Cd$_{4}$Te$_{3}$Se (P$\bar{4}$3m, cubic); GGA-PBE; unit-cell volume: 273.8 Å³; number of atoms in the cell: 8
rubidium indium tin bromide RbInSnBr$_{6}$ (P312, trigonal); r2SCAN+SOC; unit-cell volume (9 atoms): 352.9 Å³; volume per atom: 39.21 Å³
TiV2RuO6 (R3); GGA-PBEsol; unit-cell volume (hexagonal axes, 30 atoms): 297.5 Å³; volume per atom: 9.918 Å³
intermetallic AuAg$_{2}$In$_{4}$ (P$\bar{1}$, triclinic); GGA-PBEsol; unit-cell volume: 153.1 Å³; number of atoms in the cell: 7
Mn2Ta2CSi2 (I4/mmm); HSE (remark: doubtful); unit-cell volume: 192.9 Å³; number of formula units Z: 2
intermetallic WAl$_{5}$ (R32, rhombohedral); HISS; unit-cell volume (hexagonal axes, Z = 3): 270.5 Å³; volume per atom: 15.03 Å³
cadmium oxide (Fm$\bar{3}$m, cubic); GGA-PBEsol; unit-cell volume (8 atoms): 104.0 Å³
calcium manganese vanadium oxide Ca$_{2}$MnV$_{2}$O$_{8}$ (C2/m, monoclinic); PET-OMat-S (machine-learned potential); unit-cell volume: 320.0 Å³; number of formula units Z: 2
intermetallic Y$_{4}$AuAl$_{3}$ (Pmm2, orthorhombic); r²SCAN; unit-cell volume (8 atoms): 196.6 Å³
B1 praseodymium arsenide; vdW-DF2; unit-cell volume: 243.4 Å³; number of atoms in the cell: 8; volume per atom: 30.42 Å³
intermetallic LaPtAl$_{3}$ (I4mm, tetragonal); vdW-DF3-opt1; unit-cell volume: 203.1 Å³; number of atoms in the cell: 10
Cd3HgS4 (P3m1); Stillinger-Weber (force field); unit-cell volume: 398.5 Å³; number of formula units Z: 2
CuAl3O5 (P21/m); r²SCAN; unit-cell volume (Z = 8): 695.5 Å³
NbZrN2 (P-6m2); GGA-PBE; unit-cell volume: 45.44 Å³; number of atoms in the cell: 4; volume per atom: 11.36 Å³
NiTe3 (R-3); r2SCAN+rVV10; unit-cell volume (hexagonal axes, Z = 6): 587.0 Å³
C$_{2}$H$_{4}$N$_{4}$ (Cc, monoclinic); PBEsol+D3; unit-cell volume: 362.3 Å³; number of atoms in the cell: 40; volume per atom: 9.058 Å³
Al$_{2}$In$_{2}$NP$_{3}$ (Amm2, orthorhombic); HSE; unit-cell volume: 318.9 Å³; number of formula units Z: 2
FeP$_{2}$TeO$_{8}$ (P$\bar{1}$, triclinic); r2SCAN+U; unit-cell volume: 338.6 Å³; number of atoms in the cell: 24
SrCaSb (I4/mmm); r²SCAN; unit-cell volume (12 atoms): 415.1 Å³
Ge$_{3}$Pb$_{2}$C$_{3}$ (P$\bar{6}$m2, hexagonal); r2SCAN+rVV10; unit-cell volume (8 atoms): 180.8 Å³
NiSeO$_{4}$·H$_{2}$O (C2/c, monoclinic); r2SCAN+U; unit-cell volume (Z = 4): 373.3 Å³
Ru$_{4}$La$_{2}$GeSb$_{3}$ (P$\bar{4}$m2, tetragonal); SevenNet-0 (machine-learned potential); unit-cell volume (10 atoms): 212.9 Å³
intermetallic LiMn$_{2}$Al (F$\bar{4}$3m, cubic); r²SCAN; unit-cell volume: 224.3 Å³; number of atoms in the cell: 16
barium calcium hafnium oxide BaCaHf$_{2}$O$_{6}$ (Pm, monoclinic); MACE-MPA-0 (machine-learned potential) (remark: doubtful); unit-cell volume: 145.3 Å³; number of formula units Z: 1